DFT (r2SCAN) gives BiPtY$_{4}$ (P2$_{1}$/m) a field gradient Vzz (Bi) of -21.9 ×10²¹ V/m², a field gradient's asymmetry (Bi) of 0.06, a quadrupole coupling size (Bi) of 223 MHz and a highest NQR line (Bi) of 37.2 MHz.
r²SCAN+rVV10 gives amorphous Ta65Al19Si16 oxide (remark: a learned potential made the glass) a density of 6.149 g/cm³, a Young's modulus of 93.988 GPa, a mean coordination of the cations of 5.070, a mean bond length of 1.880 Å and a formation energy of -3.029 eV/atom.